Crystal & Symmetry & Method & Result \\
\hline
HfTiRh2As2 & P-4m2 & SOGGA11 & unit cell volume 107.4 Å³; number of formula units Z 1; volume per atom 17.91 Å³ \\
Cs2PdH2 & I4/mmm & DFT (PBEsol) & unit cell volume (10 atoms) 253.0 Å³; volume per atom 25.30 Å³ \\
rhombohedral PbBi$_2$Po$_2$S$_2$ & R$\bar{3}$m, no. 166 & r2SCAN+rVV10 & unit cell volume (hexagonal axes) 651.0 Å³; number of formula units Z 3; volume per atom 31.00 Å³ \\
cubic CdSe & Fm$\bar{3}$m, no. 225 & DFT (PBEsol) & unit cell volume (8 atoms) 179.0 Å³; volume per atom 22.37 Å³ \\
monoclinic Nb$_2$W$_4$PtAl & Pm, no. 6 & DFT (r2SCAN) & unit cell volume 128.8 Å³; number of formula units Z 1; volume per atom 16.10 Å³ \\
A15 Ti3Hg & Pm-3n & DFT (PBEsol) & unit cell volume (Z = 2) 134.3 Å³ \\
tetragonal TaPd$_8$ & I4/mmm, no. 139 & EAM (force field) & unit cell volume 272.7 Å³; number of atoms in the cell 18 \\
orthorhombic Ca4Ir2NiPtN4 & Fmmm & PET-OMat-S (machine-learned potential) & unit cell volume (48 atoms) 791.5 Å³ \\